First-principles data

As1 Be1 Ge1 P1 (Cc), p-type conduction
functional: HSE06+SOC
thermopower at 300 K for a doping level of 1e+18 cm⁻³: 396 μV K⁻¹
thermopower at 300 K for a doping level of 1e+19 cm⁻³: 219 μV K⁻¹
thermopower at 300 K for a doping level of 1e+20 cm⁻³: 103 μV K⁻¹
thermopower at 300 K for a doping level of 1e+21 cm⁻³: 37 μV K⁻¹

Cu2MgSiSe2S2 (Fmm2), holes
functional: HSE06+SOC
thermopower at 300 K for a doping level of 1e+18 cm⁻³: 494 μV K⁻¹
thermopower at 300 K for a doping level of 1e+19 cm⁻³: 302 μV K⁻¹
thermopower at 300 K for a doping level of 1e+20 cm⁻³: 155 μV K⁻¹
thermopower at 300 K for a doping level of 1e+21 cm⁻³: 94 μV K⁻¹

O6 Sr3 W1 (C2/m), p-type conduction
functional: r²SCAN+SOC
thermopower at 300 K for a doping level of 1e+18 cm⁻³: 645 μV K⁻¹
thermopower at 300 K for a doping level of 1e+19 cm⁻³: 448 μV K⁻¹
thermopower at 300 K for a doping level of 1e+20 cm⁻³: 260 μV K⁻¹
thermopower at 300 K for a doping level of 1e+21 cm⁻³: 132 μV K⁻¹

ordered Ge0.1875Si0.8125 (P1), conduction-band electrons
functional: r²SCAN+SOC
remark: The undoped crystal's own electrons and holes change the coefficient by 10 μV/K or more up to 10¹⁹ per cm³ at 900 K, and the second set's often at heavier doping and lower temperature too. Those values hang on the gap, and on giving electrons and holes the same relaxation time. r2SCAN usually makes a gap too narrow. HSE06 gives these bands a gap of 1.06 eV
thermopower at 300 K for a doping level of 1e+18 cm⁻³: -505 μV K⁻¹
thermopower at 300 K for a doping level of 1e+19 cm⁻³: -309 μV K⁻¹
thermopower at 300 K for a doping level of 1e+20 cm⁻³: -133 μV K⁻¹
thermopower at 300 K for a doping level of 1e+21 cm⁻³: -42 μV K⁻¹